DFT results

[PBE+D3(BJ)] B1 InN: cell volume (Z = 4) = 103.3 Å³
[PBE] InTe-I: cell volume V (Z = 8) = 538.5 Å³, volume per atom = 33.66 Å³
[r2SCAN+rVV10] C16H14N4NiO6S4 in P-1: cell volume V = 476.6 Å³, number of formula units Z = 1
[r2SCAN] NaZnScS₃O₁₂ in R3c: cell volume V (hexagonal axes, Z = 6) = 1442 Å³, volume per atom = 13.35 Å³
[r2SCAN+rVV10] GeS₂ in Ibam: volume of the unit cell (12 atoms) = 308.9 Å³
[HSE06] AgY₂C in R3̄m: volume of the conventional unit cell (hexagonal axes, 12 atoms) = 255.3 Å³, volume per atom = 21.28 Å³
[r2SCAN+rVV10] TiZr₂O₆ in Pbcn: conventional cell volume (Z = 4) = 389.5 Å³, volume per atom = 10.82 Å³
[HSEsol] ZnTl₃Cl₅ in I4/mcm: volume of the unit cell = 986.4 Å³, number of atoms in the cell = 36